Computed values

- Ti4C3 (space group R-3m): GFN1-xTB (tight binding) (remark: doubtful: it relaxed to a cell whose proportions differ from the given one's by over 8%) unit cell volume (hexagonal axes) 262.4 Å³, number of atoms in the cell 21, volume per atom 12.49 Å³
- Ge4TeSe3 (space group R3m): r2SCAN+rVV10 cell volume (hexagonal axes) 586.6 Å³, number of atoms in the cell 24, volume per atom 24.44 Å³